Computed values

K2AgPu3O12 (space group R-3m)
functional: r2SCAN+U
spin splitting between the valence band edges: 0.08 eV
spin splitting between the conduction band edges: 0.10 eV

Y2ScAg6 (space group C2/m)
functional: r²SCAN
theoretical E_gap: 0.00 eV

PbFe3O(PO4)3 (space group P2_1/m)
functional: r2SCAN+U
electron occupation of the 3p subshell per phosphorus atom: 1.0
P 3p-band center vs. VBM (occupied states): -5.35 eV
electron occupation of the 2p subshell per oxygen atom: 5.1
O 2p-band center vs. VBM (occupied states): -3.09 eV

Rb4SrGd2ThO8 (space group C2/m)
functional: an estimate of Ce³⁺'s light (r2SCAN+U ΔSCF and a learned potential's force constants, scaled to measurement)
est. Ce(III) 5d-to-4f transition energy in emission: 2.02 eV

GaTeCl (space group Pnnm), at a temperature of 600 K
functional: r2SCAN+rVV10
κ_L: 1.0 W/(m·K)
lattice contribution to thermal conductivity in the isotopically pure limit: 1.0 W/(m·K)
lattice thermal conductivity at a crystallite size of 100 nm: 0.84 W/(m·K)
lattice thermal diffusivity: 0.71 mm²/s
heat capacity at constant volume (C_v): 1.42 MJ/(m³ K)
heat-capacity-weighted anharmonic phonon linewidth as a percentage of frequency: 5.0

CdPO2Cl (space group P2_1/m)
functional: OFR2
volume per atom: 16.1 Å³/atom

RbNaMgBr4 (space group P2_1/m)
functional: r2SCAN+rVV10
E_hull: 59 meV per atom
E_coh per atom: 3.16 eV/atom
ρ: 3.32 g/cm^3

SrBi2O4 (space group C2/m), electrons as charge carriers
functional: r2SCAN + spin-orbit coupling
thermopower S with 1e+18 carriers/cm³ at 600 K: -607 μV K⁻¹
thermopower S with 1e+19 carriers/cm³ at 600 K: -409 μV K⁻¹
thermopower S with 1e+20 carriers/cm³ at 600 K: -214 μV K⁻¹
thermopower S with 1e+21 carriers/cm³ at 600 K: -61 μV K⁻¹

Mn3Al5 (space group P4/mmm)
functional: r²SCAN
K_0: 111 GPa

Cs2KScAt6 (space group Fm-3m)
functional: r2SCAN+rVV10
theoretical minimum direct band gap: 2.36 eV
theoretical E_g (with SOC): 1.88 eV
theoretical lowest direct bandgap including spin-orbit interaction: 1.89 eV

Sr4BiSbO (space group Cmcm)
functional: r2SCAN+rVV10
shortest Sr–O bond length: 2.49 Å
shortest Sr–Sb bond length: 3.33 Å
shortest Sr–Bi bond length: 3.39 Å

PbCeV2O8 (space group I-4m2)
functional: r2SCAN+U
K_0: 113 GPa

LaScGa2 (space group Fm-3m)
functional: r²SCAN
electron occupation of the 5d subshell per lanthanum atom: 2.5
normalized first moment of the occupied La 5d projected density of states about E_F: -2.49 eV
electron occupation of the 4f subshell per lanthanum atom: 0.2
normalized first moment of the occupied La 4f projected density of states about E_F: -1.08 eV
electron occupation of the 3d subshell per scandium atom: 1.6
normalized first moment of the occupied Sc 3d projected density of states about E_F: -1.43 eV

MgGa2SiAs4 (space group I-42m), electrons
functional: HSE06 + spin-orbit coupling
maximum S²σ/τ at 300 K for abs(S) ≥ 100 μV/K: 4.8 ×10¹⁰ W/(m K² s)
maximum S²σ/τ at 600 K for abs(S) ≥ 100 μV/K: 14 ×10¹⁰ W/(m K² s)
maximum S²σ/τ at 900 K for abs(S) ≥ 100 μV/K: 47 ×10¹⁰ W/(m K² s)

NbSeCl3 (space group P2/c)
functional: r2SCAN+rVV10
hole effective mass along [10−1]: 1.6 mₑ
effective mass of holes at 24° to the bc-plane normal: 2.0 mₑ
hole mass along the b-axis: 3.8 mₑ

Sr2LaO3 (space group C2/m)
functional: r2SCAN+rVV10, for the best-conducting or the mean polarisation
first plasmon energy E_p (best-conducting or mean polarisation): 2.15 eV